Calculated properties

DFT-PBEsol gives Al2AsBi (space group P3m1) a unit cell volume (Z = 1) of 108.6 Å³ and a volume per atom of 27.15 Å³. PET-MAD-S 1.6 (machine-learned potential) gives SiGe2N4 (space group Fd-3m) a unit-cell volume (56 atoms) of 521.0 Å³. DFT-r2SCAN predicts that defect chalcopyrite In2ZnTe4 has a unit cell volume of 481.0 Å³ and a number of atoms in the cell of 14. r2SCAN+rVV10 predicts that NbLa3Sb5 (space group P63/mcm) has a cell volume V of 497.5 Å³ and a number of formula units Z of 2.